compound  symmetry  case  theory  remark  formation energy [eV]
Er5Ge3N  P63/mcm  neutral N vacancy defect, at the N-rich extreme  DFT (r2SCAN)  -  3.34
barite (barium sulphate)  -  neutral S vacancy defect, 48-atom cell, chemical potentials of the pure elements  r2SCAN+D3(BJ)  -  13.99
Ta3W5C3N5  Pm  neutral N vacancy (site 3 of 5), 32-atom cell, from the pure elements  r2SCAN+SOC  -  1.79
LaHfRh2  P4/mmm  neutral Rh vacancy defect, 32-atom cell, chemical potentials of the pure elements  hybrid DFT (HSE06)  doubtful: it includes the strain energy of another functional's geometry  2.21